Simulation summary

formula  symmetry  method  result
La2PdSn8  P4/mmm  r²SCAN  volume of the conventional unit cell 290.7 Å³; number of formula units Z 1
CsCl-type AgZn  -  GGA-PBEsol  unit-cell volume (2 atoms) 30.37 Å³
HfZrTi2NbN5  Imm2  MACE-MPA-0 (machine-learned potential)  cell volume V (20 atoms) 218.3 Å³; volume per atom 10.92 Å³
NaCo3O6  Cmcm  r²SCAN  unit-cell volume 450.8 Å³; number of formula units Z 4
ordered PbS0.8Se0.2  Immm  GGA-PBE  volume of the unit cell (20 atoms) 553.9 Å³
Ti2IrNiSi2  P21/m  r²SCAN  conventional cell volume (12 atoms) 164.7 Å³
zinc-blende GaAs  F-43m  r²SCAN  unit cell volume (Z = 4) 182.3 Å³
La2Pt3InSi4  P-4m2  r²SCAN  cell volume V (Z = 1) 190.7 Å³